DFT results

We ran r²SCAN+rVV10 shifted to the HSE06 gap on monoclinic C$_{19}$H$_{13}$N (C2/c) and found that its RI (long-wavelength limit) is 1.99, its electronic dielectric constant is 3.98, its refractive index at a wavelength of 589 nm is 2.15, its static electronic birefringence is 0.571, its birefringence value (Δn) at λ = 589 nm is 0.733 and its threshold energy for direct absorption of 1 per micrometer is 2.63 eV.
We ran r²SCAN shifted to the HSE06 gap on tetragonal ScAgCaF$_{6}$ (P4$_{2}$nm) and found that its RI (long-wavelength limit) is 1.50, its electronic dielectric constant is 2.24, its refractive index at a wavelength of 589 nm is 1.51, its static electronic birefringence is 0.021, its birefringence value (Δn) at λ = 589 nm is 0.021 and its Abbe number is 69.
We ran r²SCAN+rVV10 shifted to the HSE06 gap on orthorhombic ZnSr$_{2}$SbAs (Cmc2$_{1}$) and found that its RI (long-wavelength limit) is 2.99, its electronic dielectric constant is 8.96, its refractive index at a wavelength of 589 nm is 3.86, its static electronic birefringence is 0.236, its birefringence value (Δn) at λ = 589 nm is 0.522 and its threshold energy for direct absorption of 1 per micrometer is 1.83 eV.
When orthorhombic TiP$_{2}$S$_{6}$ (Fdd2) is calculated with r²SCAN shifted to the HSE06 gap, the RI (long-wavelength limit) is 2.40, the electronic dielectric constant is 5.77, the refractive index at a wavelength of 589 nm is 2.74, the static electronic birefringence is 0.288, the birefringence value (Δn) at λ = 589 nm is 0.509 and the threshold energy for direct absorption of 1 per micrometer is 2.41 eV.
We ran r²SCAN+rVV10 shifted to the HSE06 gap on monoclinic Ca$_{3}$S$_{2}$Cl$_{2}$ (C2/m) and found that its RI (long-wavelength limit) is 1.88, its electronic dielectric constant is 3.52, its refractive index at a wavelength of 589 nm is 1.92, its static electronic birefringence is 0.066, its birefringence value (Δn) at λ = 589 nm is 0.078 and its Abbe number is 26.
When monoclinic Co$_{3}$Cs$_{2}$F$_{8}$ (C2/m) is calculated with r²SCAN+U shifted to the HSE06 gap, the RI (long-wavelength limit) is 1.49, the electronic dielectric constant is 2.23, the refractive index at a wavelength of 589 nm is 1.50, the static electronic birefringence is 0.013, the birefringence value (Δn) at λ = 589 nm is 0.013 and the Abbe number is 72.
When orthorhombic In$_{10}$NiS$_{10}$ (Pbam) is calculated with r²SCAN shifted to the HSE06 gap, the RI (long-wavelength limit) is 3.34, the electronic dielectric constant is 11.1, the refractive index at a wavelength of 589 nm is 3.49, the static electronic birefringence is 0.849, the birefringence value (Δn) at λ = 589 nm is 0.878 and the threshold energy for direct absorption of 1 per micrometer is 0.36 eV.
We ran r²SCAN+U shifted to the HSE06 gap on KGaUBr6 (P-31c) and found that its RI (long-wavelength limit) is 1.83, its electronic dielectric constant is 3.34, its refractive index at a wavelength of 589 nm is 1.89, its static electronic birefringence is 0.062, its birefringence value (Δn) at λ = 589 nm is 0.085 and its threshold energy for direct absorption of 1 per micrometer is 2.64 eV.
When cubic Cu$_{3}$Fe$_{4}$CmO$_{12}$ (Im$\bar{3}$) is calculated with r²SCAN+U shifted to the HSE06 gap, the RI (long-wavelength limit) is 2.85, the electronic dielectric constant is 8.14, the refractive index at a wavelength of 589 nm is 4.20, the threshold energy for direct absorption of 1 per micrometer is 2.08 eV, the theoretical energy difference ΔE (absorption onset minus band gap) is 0.00 eV and the threshold energy for direct absorption of 10 per micrometer is 2.15 eV.
When monoclinic silver carbonate (Ag$_{2}$CO$_{3}$) (C2/c) is calculated with r²SCAN+rVV10 shifted to the HSE06 gap, the RI (long-wavelength limit) is 1.98, the electronic dielectric constant is 3.91, the refractive index at a wavelength of 589 nm is 2.03, the static electronic birefringence is 0.184, the birefringence value (Δn) at λ = 589 nm is 0.205 and the threshold energy for direct absorption of 1 per micrometer is 3.35 eV.
When GaAlCl4 (Pnna) is calculated with r²SCAN+rVV10 shifted to the HSE06 gap, the RI (long-wavelength limit) is 1.83, the electronic dielectric constant is 3.36, the refractive index at a wavelength of 589 nm is 1.88, the static electronic birefringence is 0.028, the birefringence value (Δn) at λ = 589 nm is 0.030 and the Abbe number is 27.
When orthorhombic RhCdHoO$_{4}$ (Imma) is calculated with r²SCAN shifted to the HSE06 gap, the RI (long-wavelength limit) is 2.21, the electronic dielectric constant is 4.87, the refractive index at a wavelength of 589 nm is 2.31, the static electronic birefringence is 0.093, the birefringence value (Δn) at λ = 589 nm is 0.115 and the threshold energy for direct absorption of 1 per micrometer is 2.84 eV.
When triclinic C$_{10}$H$_{10}$CuN$_{6}$O$_{6}$ (P$\bar{1}$) is calculated with r²SCAN+rVV10 shifted to the HSE06 gap, the RI (long-wavelength limit) is 1.70, the electronic dielectric constant is 2.90, the refractive index at a wavelength of 589 nm is 1.74, the static electronic birefringence is 0.189, the birefringence value (Δn) at λ = 589 nm is 0.214 and the Abbe number is 26.
Experiment gives Ca10O(PO4)6 (voelckerite (apatite group)) a refractive index of 1.633 (at 589 nm). We ran r²SCAN shifted to the HSE06 gap on Ca10O(PO4)6 (P-6) and found that its RI (long-wavelength limit) is 1.67, its electronic dielectric constant is 2.78, its refractive index at a wavelength of 589 nm is 1.68, its static electronic birefringence is 0.004, its birefringence value (Δn) at λ = 589 nm is 0.007 and its Abbe number is 59.
We ran r²SCAN+rVV10 shifted to the HSE06 gap on trigonal LaSrTlBr$_{6}$ (P$\bar{3}$1c) and found that its RI (long-wavelength limit) is 1.81, its electronic dielectric constant is 3.26, its refractive index at a wavelength of 589 nm is 1.85, its static electronic birefringence is 0.028, its birefringence value (Δn) at λ = 589 nm is 0.030 and its Abbe number is 28.
We ran r²SCAN+rVV10 shifted to the HSE06 gap on monoclinic C$_{16}$H$_{16}$BrF$_{3}$O$_{2}$ (P2$_{1}$) and found that its RI (long-wavelength limit) is 1.72, its electronic dielectric constant is 2.95, its refractive index at a wavelength of 589 nm is 1.76, its static electronic birefringence is 0.279, its birefringence value (Δn) at λ = 589 nm is 0.338 and its Abbe number is 21.
We ran r²SCAN+rVV10 shifted to the HSE06 gap on rhombohedral CeNa$_{2}$Cl$_{6}$ (R$\bar{3}$) and found that its RI (long-wavelength limit) is 1.77, its electronic dielectric constant is 3.13, its refractive index at a wavelength of 589 nm is 1.84, its static electronic birefringence is 0.044, its birefringence value (Δn) at λ = 589 nm is 0.052 and its Abbe number is 14.
We ran r²SCAN+U shifted to the HSE06 gap on h-erbium manganite and found that its RI (long-wavelength limit) is 2.08, its electronic dielectric constant is 4.31, its refractive index at a wavelength of 589 nm is 2.17, its static electronic birefringence is 0.101, its birefringence value (Δn) at λ = 589 nm is 0.065 and its threshold energy for direct absorption of 1 per micrometer is 2.65 eV.
We ran r²SCAN shifted to the HSE06 gap on rhombohedral Ca$_{3}$SeF$_{3}$ (R$\bar{3}$) and found that its RI (long-wavelength limit) is 2.12, its electronic dielectric constant is 4.51, its refractive index at a wavelength of 589 nm is 2.29, its static electronic birefringence is 0.137, its birefringence value (Δn) at λ = 589 nm is 0.463 and its threshold energy for direct absorption of 1 per micrometer is 1.89 eV.
When triclinic C$_{16}$H$_{18}$ClNO$_{3}$ (P$\bar{1}$) is calculated with r²SCAN+rVV10 shifted to the HSE06 gap, the RI (long-wavelength limit) is 1.92, the electronic dielectric constant is 3.70, the refractive index at a wavelength of 589 nm is 2.63, the static electronic birefringence is 0.776, the birefringence value (Δn) at λ = 589 nm is 2.143 and the threshold energy for direct absorption of 1 per micrometer is 2.20 eV.
When Ag2Al2Se3S (C2) is calculated with r²SCAN shifted to the HSE06 gap, the RI (long-wavelength limit) is 2.39, the electronic dielectric constant is 5.71, the refractive index at a wavelength of 589 nm is 2.53, the static electronic birefringence is 0.067, the birefringence value (Δn) at λ = 589 nm is 0.067 and the threshold energy for direct absorption of 1 per micrometer is 2.69 eV.
When rhombohedral LaKPo$_{2}$ (R$\bar{3}$m) is calculated with r²SCAN shifted to the HSE06 gap with spin–orbit coupling, the RI (long-wavelength limit) is 2.66, the electronic dielectric constant is 7.08, the refractive index at a wavelength of 589 nm is 3.62, the static electronic birefringence is 0.228, the birefringence value (Δn) at λ = 589 nm is 0.788 and the threshold energy for direct absorption of 1 per micrometer is 2.00 eV.
We ran r²SCAN+U shifted to the HSE06 gap on Ca2FeSbO6 (I4/m) and found that its RI (long-wavelength limit) is 2.00, its electronic dielectric constant is 4.00, its refractive index at a wavelength of 589 nm is 2.06, its static electronic birefringence is 0.030, its birefringence value (Δn) at λ = 589 nm is 0.031 and its Abbe number is 24.
When orthorhombic HgNa$_{2}$OCl$_{2}$ (Cmcm) is calculated with r²SCAN+rVV10 shifted to the HSE06 gap, the RI (long-wavelength limit) is 1.69, the electronic dielectric constant is 2.84, the refractive index at a wavelength of 589 nm is 1.71, the static electronic birefringence is 0.117, the birefringence value (Δn) at λ = 589 nm is 0.127 and the Abbe number is 34.